| Crystal | Space group | Case | Functional | Remark | Vacuum work function [eV] |
|---|---|---|---|---|---|
| NbSiAs | P4/nmm, tetragonal | (001) surface | r²SCAN+rVV10 | - | 5.20 |
| Cu2PrSi2 | I4/mmm, tetragonal | (102) surface | r²SCAN | - | 3.42 |
| AuMg2 | Pnma, orthorhombic | (201) surface | r²SCAN | - | 3.69 |
| Cu2Mg3Sb3 | Imm2, orthorhombic | (010) surface, another cut | r²SCAN | - | 4.53 |
| β-molybdenum monoboride | Cmcm, orthorhombic | (111) surface | r²SCAN | - | 4.74 |
| B2CTe | P3m1, trigonal | 2D sheet, 2 layers | PBE+rVV10L | doubtful | 3.07 |
| Co3Fe | P-6m2, hexagonal | (11-20) surface, 4.9 Å film | PBEsol | doubtful: the cells may differ in a second way, such as a distortion that only some of them made, so their differences needn't come from the stated change | 4.41 |
| Nb5CN4 | I4/m, tetragonal | (001) surface, 6.6 Å film | PBE | - | 3.22 |